| crystal | symmetry | system | theory | remark | result | expt. |
|---|---|---|---|---|---|---|
| francium gold oxide FrAuO₂ | Cmcm | - | DD-r2SCANH with spin-orbit coupling | - | calculated electronic band gap 4.69 eV | - |
| bcc vanadium | - | under 16 GPa | r2SCAN meta-GGA | doubtful | λ 1.692 | V (Im-3m) at ambient pressure: electron–phonon coupling constant = 0.6 (empirical, from tunnelling, Tc and specific heat) |